Simulation summary

- rhombohedral CrHf₄N₅ [R3̄m]: r2SCAN bandwidth of hyperbolic dispersion 0.00 eV, C* 30, lightness L* 91, a* (redness/greenness) -5, colour coordinate b* 29.3, smallest principal value of ħω_p 5.92 eV
- Pd5AgAs [P4/mmm]: r2SCAN bandwidth of hyperbolic dispersion 0.00 eV, C* 2, lightness L* 79, a* (redness/greenness) 1, colour coordinate b* 2, smallest principal value of ħω_p 5.10 eV